Simulation summary

According to HSE06 with spin–orbit coupling, hole transport in Al2SrGeO6 (C2/c, monoclinic) has a Seebeck coefficient S at T = 900 K and doping concentration 1e+18 cm⁻³ of 755 uV/K, a Seebeck coefficient S at T = 900 K and doping concentration 1e+19 cm⁻³ of 557 uV/K, a Seebeck coefficient S at T = 900 K and doping concentration 1e+20 cm⁻³ of 360 uV/K and a Seebeck coefficient S at T = 900 K and doping concentration 1e+21 cm⁻³ of 177 uV/K.
According to r2SCAN with the gap of HSE06, with independent particles, Sc2GeO5 (C2/c, monoclinic) has an extinction coefficient κ of the film at a wavelength of 193 nm of 0.04 and an index of refraction of the film at 193 nm of 2.44.